DFT results

## intermetallic SrGa3Al in I4mm
AM05+SOC results
density of states within about 0.2 eV of the Fermi level: 0.233 states/eV per atom